Computed values

r2SCAN predicts that AgO<sub>5</sub>SmU (space group P2<sub>1</sub>/c) has a unit cell volume (Z = 4) of 467.8 Å³.

PET-OMat-S+D3(BJ) (machine-learned potential) gives AlGaO<sub>6</sub>W (space group P-31c) a conventional cell volume (18 atoms) of 182.3 Å³ and a volume per atom of 10.13 Å³.

SevenNet-l3i5 (machine-learned potential) gives NbO<sub>6</sub>Zr<sub>2</sub> (space group Immm) a unit cell volume of 201.6 Å³ and a number of formula units Z of 2.

PBEsol gives ordered Mg<sub>0.25</sub>Zn<sub>0.75</sub>O (space group Cm) a unit cell volume (32 atoms) of 379.4 Å³.

PET-OMat-S (machine-learned potential) gives Ta3MoO6 (space group R3) a volume of the unit cell (hexagonal axes, 30 atoms) of 349.9 Å³.

LDA predicts that NbTe<sub>4</sub>W (space group P-3m1) has a conventional cell volume (Z = 2) of 291.0 Å³.

HSE06+D3 predicts that ZrSnS4 (space group P2/m) has a unit cell volume of 130.4 Å³ and a number of formula units Z of 1.

PBEsol predicts that PdPtSi<sub>2</sub> (space group Pmn2<sub>1</sub>) has a unit cell volume (Z = 2) of 117.8 Å³ and a volume per atom of 14.72 Å³.

SevenNet-l3i5 (machine-learned potential) predicts that CrRu5Al4 (space group P4/mmm) has a conventional cell volume (10 atoms) of 134.6 Å³.

r2SCAN gives LiTl2GaF6 (space group P-3m1) a cell volume (10 atoms) of 150.9 Å³.

r2SCAN+rVV10 gives BiO<sub>4</sub>Ta (space group I4<sub>1</sub>/amd) a volume of the conventional unit cell of 373.7 Å³, a number of formula units Z of 4 and a volume per atom of 15.57 Å³.

r2SCAN gives BRe (space group P6<sub>3</sub>/mmc) a cell volume V of 42.56 Å³ and a number of formula units Z of 2.

r2SCAN predicts that BiP<sub>6</sub>Pt<sub>4</sub> (space group C2/c) has a unit cell volume (44 atoms) of 755.5 Å³.

MACE-MPA-0+D3(BJ) (machine-learned potential) predicts that Mg2C3 (space group Pnnm) has a cell volume V of 124.6 Å³ and a number of atoms in the cell of 10.

PBEsol predicts that Ca2FeRu3Si2P2 (space group C2) has a unit cell volume (20 atoms) of 312.2 Å³.

r2SCAN+rVV10 predicts that As<sub>2</sub>HgK<sub>4</sub> (space group R-3m) has a cell volume (hexagonal axes, Z = 3) of 780.8 Å³.

vdW-DF-cx predicts that CdMg<sub>2</sub>O<sub>4</sub>Pb (space group Pmm2) has a volume of the unit cell of 123.8 Å³ and a number of formula units Z of 1.

LDA gives ClK<sub>2</sub>N<sub>2</sub> (space group C2/m) a unit-cell volume (10 atoms) of 209.9 Å³.

PET-OMat-S (machine-learned potential) gives S<sub>4</sub>ScY (space group P-1) a conventional cell volume of 257.2 Å³ and a number of atoms in the cell of 12.

r2SCAN predicts that HfNb<sub>3</sub>V<sub>8</sub> (space group P3m1) has a unit cell volume of 183.6 Å³ and a number of formula units Z of 1.

PBE gives CaNiGa9 (space group P63/mmc) a unit cell volume of 403.7 Å³, a number of formula units Z of 2 and a volume per atom of 18.35 Å³.

PET-OMat-S (machine-learned potential) gives Ca2Ag3In (space group Cm) a cell volume of 296.1 Å³ and a number of formula units Z of 2.

r2SCAN gives Be (space group P6<sub>3</sub>/mmc) a cell volume of 15.82 Å³ and a number of atoms in the cell of 2.

PBE predicts that wurtzite CdSe has a unit cell volume of 119.5 Å³ and a number of atoms in the cell of 4.